Calculated properties

| Crystal | Space group | experiment | Functional | Remark | Result |
|---|---|---|---|---|---|
| Li6Ni7 | R-3m | - | r2SCAN | - | theoretical density 4.69 g/cc; formation energy ΔEcp relative to the most competing phases 11 meV/atom; atomization energy per atom 3.22 eV per atom; total DOS at the Fermi energy 0.52 per eV per atom |
| glassy IZO (In:Zn = 76:24) | - | - | r2SCAN+rVV10 | a learned potential made the glass | mass per unit volume 6.65 g/cc |
| Mg15Ti2O14NF4 | P2/m | - | r2SCAN | - | theoretical density 3.67 g/cc; formation energy ΔEcp relative to the most competing phases 26 meV/atom; atomization energy per atom 5.33 eV per atom; total DOS at the Fermi energy 0.04 per eV per atom |
| Pd5Al3 | Pbam | density 9.073 g/cm³ (X-ray) | r2SCAN | - | theoretical density 8.91 g/cc; formation energy ΔEcp relative to the most competing phases 0 meV/atom; atomization energy per atom 4.76 eV per atom; total DOS at the Fermi energy 0.35 per eV per atom |
| PbSnTe2 | P4/m | - | r2SCAN+rVV10 | - | theoretical density 6.69 g/cc; formation energy ΔEcp relative to the most competing phases 126 meV/atom; atomization energy per atom 3.15 eV per atom |
| glassy Zn-In-Ga-W-O (cation ratio Zn:In:Ga:W = 51:22:18:9) | - | - | r2SCAN+rVV10 | a learned potential made the glass | density (d) 6.028 g/cc; elastic modulus 95.696 GPa; mean cationic coordination number ⟨CN⟩ 4.647; mean bond length 1.999 Å; per-atom formation energy -1.798 eV per atom |
| MnCoP | Pnma | - | r2SCAN | - | theoretical density 7.10 g/cc; formation energy ΔEcp relative to the most competing phases -103 meV/atom; atomization energy per atom 4.42 eV per atom; total DOS at the Fermi energy 0.29 per eV per atom |
| KFePtO4 | Pmc21 | - | r2SCAN+U | - | theoretical density 7.17 g/cc; formation energy ΔEcp relative to the most competing phases 50 meV/atom |
| Sr(BF4)3 | P63/m | - | r2SCAN | - | theoretical density 2.62 g/cc |
| glassy (Zr0.76Hf0.12Ti0.12)O2 | - | - | r2SCAN+rVV10 | a learned potential made the glass | mass per unit volume 5.84 g/cc |
| ScAl3B4O12 | C2 | - | r2SCAN | - | theoretical density 3.83 g/cc; formation energy ΔEcp relative to the most competing phases 67 meV/atom; atomization energy per atom 6.66 eV per atom |
| In2Ga2Te3S | Cmcm | - | r2SCAN | - | theoretical density 5.551 g/cc; average nearest-neighbor distance 2.643 Å; unit-cell edge length a 6.617 Å; b-axis length 12.01 Å; lattice parameter c 11.80 Å |